First-principles data

film of Pnma NiGe(101) on R-3m TlSbTe₂(10-14); r2SCAN+rVV10; shortest distance across: 2.45 Å; interface dipole: 0.382 eV
KNaV₄O₉·2H₂O [C2/c]; r2SCAN+U; quadrupole coupling size (Na): 3.42 MHz; highest NQR line (Na): 1.71 MHz
SrZnIn₃ [Cmcm]; r2SCAN meta-GGA; interband ε2 (3 eV): 16; interband ε2 (5 eV): 3.7
V₅Cr [Cmmm]; r2SCAN meta-GGA; shear modulus: 36 GPa; Young's modulus: 99 GPa
Fm-3m Pd(111) on P3121 GaPO4(0001); r2SCAN+rVV10; shortest distance across: 2.08 Å; interface dipole: -1.75 eV
TaNi2Ir [Cmcm]; r2SCAN meta-GGA; field gradient Vzz (Ta): -6.39 ×10²¹ V/m²; quadrupole coupling size (Ta): 490 MHz; highest NQR line (Ta): 105 MHz; field gradient Vzz (Ni): 1.65 ×10²¹ V/m²; field gradient's asymmetry (Ni): 0.77
Mg3Rh3Sn [R-3m]; r2SCAN meta-GGA; volume: 17.0 Å³/atom
Ag₃FeF₈ [P1]; r2SCAN meta-GGA; energy above hull: 71 meV/atom; cohesive energy: 3.36 eV/atom; density: 4.48 g/cm³